## CsLa<sub>2</sub>CuSe<sub>3</sub>S (Cmcm, #63)
r²SCAN+rVV10 results
hole effective mass along [100]: 1.6 mₑ
hole mass parallel to the c-axis: 6.8 mₑ
effective mass of holes in the b direction: 22 mₑ

## Na2MoO4 (Fddd)
r²SCAN results
effective mass of holes in the b direction: 4.5 mₑ
hole mass parallel to the c-axis: 4.6 mₑ
hole effective mass along [100]: 15 mₑ

## LaCuO3 (Pbcm)
r²SCAN results
hole mass parallel to the c-axis: 2.1 mₑ
effective mass of holes in the b direction: 4.8 mₑ
hole effective mass along [100]: 9.5 mₑ

## BaSn(AsO4)2 (C2/m)
r²SCAN results
effective mass of holes in the b direction: 1.7 mₑ
effective mass of holes at an angle of 10° to [10−1]: 2.2 mₑ
effective mass of holes at an angle of 8° to [101]: 13 mₑ

## C14H20CaO2 (Fdd2)
r²SCAN+rVV10 results
hole effective mass along [100]: 30 mₑ

## BaTm<sub>2</sub>NiO<sub>5</sub> (Pnma, #62)
r²SCAN+U results
effective mass of holes in the b direction: 0.97 mₑ
hole effective mass along [100]: 17 mₑ

## RbSnBrF2 (P21/m)
r²SCAN+rVV10 results
hole effective mass along [100]: 0.49 mₑ
effective mass of holes in the b direction: 5.9 mₑ

## K<sub>2</sub>Li<sub>2</sub>NpTe<sub>4</sub> (C2/m, #12)
r²SCAN+rVV10 results
effective mass of holes in the b direction: 0.57 mₑ
hole effective mass m<sub>h</sub>* at 4° from [100]: 1.8 mₑ
hole effective mass m<sub>h</sub>* at 4° from the (001) normal: 6.8 mₑ

## PrPS<sub>4</sub> (I4<sub>1</sub>/acd, #142)
r²SCAN results
m<sub>h</sub>* (ab plane): 2.8 mₑ
hole mass parallel to the c-axis: 1.8 mₑ

## Li<sub>3</sub>In<sub>3</sub>CrCl<sub>8</sub> (C2/m, #12)
r²SCAN+U results
hole effective mass m<sub>h</sub>* at 2° from [100]: 3.0 mₑ
effective mass of holes in the b direction: 12 mₑ
hole effective mass m<sub>h</sub>* at 2° from the (001) normal: 26 mₑ

## KNpCl<sub>5</sub> (C2/c, #15)
r²SCAN+rVV10 results
hole effective mass along [100]: 5.3 mₑ
effective mass of holes in the b direction: 12 mₑ

## C<sub>11</sub>H<sub>16</sub>Ag<sub>4</sub>I<sub>4</sub>N<sub>4</sub> (P2/c, #13)
r²SCAN+rVV10 results
effective mass of holes in the b direction: 0.58 mₑ

## K5PdAuO2 (P4/mmm)
r²SCAN+rVV10 results
m<sub>h</sub>* (ab plane): 12 mₑ
hole mass parallel to the c-axis: 7.2 mₑ

## indium manganite (P6<sub>3</sub>cm, #185)
r²SCAN+U results
m<sub>h</sub>* (ab plane): 5.6 mₑ
hole mass parallel to the c-axis: 39 mₑ

## Ca<sub>7</sub>H<sub>12</sub>Br<sub>2</sub> (P-6, #174)
r²SCAN results
m<sub>h</sub>* (ab plane): 11 mₑ
hole mass parallel to the c-axis: 1.6 mₑ

## C<sub>10</sub>H<sub>16</sub>MgO<sub>14</sub> (P2/m, #10)
r²SCAN+rVV10 results
hole effective mass at 6° from the normal to the bc plane: 1.4 mₑ
m<sub>h</sub>* (6° from c): 17 mₑ

## C<sub>18</sub>H<sub>30</sub>F<sub>2</sub>O<sub>2</sub>P<sub>2</sub> (P-1, #2)
r²SCAN+rVV10 results
hole mass parallel to the c-axis: 6.9 mₑ
effective mass of holes at an angle of 13° to [110]: 33 mₑ

## niobium dioxyfluoride (P2<sub>1</sub>2<sub>1</sub>2<sub>1</sub>, #19)
r²SCAN results
hole effective mass along [100]: 4.0 mₑ
hole mass parallel to the c-axis: 5.9 mₑ
effective mass of holes in the b direction: 16 mₑ

## K2CuF5 (P4/mmm)
r²SCAN results
m<sub>h</sub>* (ab plane): 32 mₑ

## Na<sub>2</sub>Cu<sub>2</sub>PaSe<sub>4</sub> (C2/m, #12)
r²SCAN results
hole effective mass m<sub>h</sub>* at 2° from [100]: 33 mₑ
effective mass of holes in the b direction: 38 mₑ

## ZnInAlS<sub>4</sub> (I-4, #82)
r²SCAN results
m<sub>h</sub>* (ab plane): 1.0 mₑ
hole mass parallel to the c-axis: 2.6 mₑ

## Ca<sub>3</sub>PdSb<sub>2</sub> (Pnma, #62)
r²SCAN+rVV10 results
effective mass of holes in the b direction: 0.17 mₑ
hole effective mass along [100]: 2.1 mₑ
hole mass parallel to the c-axis: 20 mₑ

## Sr2NdTaO6 (P21/c)
r²SCAN results
effective mass of holes at an angle of 26° to [101]: 4.8 mₑ
effective mass of holes in the b direction: 5.5 mₑ
effective mass of holes at an angle of 9° to [10−1]: 7.2 mₑ

## orthorhombic-I zirconia (Pbca, #61)
r²SCAN results
hole effective mass along [100]: 1.7 mₑ
effective mass of holes in the b direction: 2.5 mₑ
hole mass parallel to the c-axis: 15 mₑ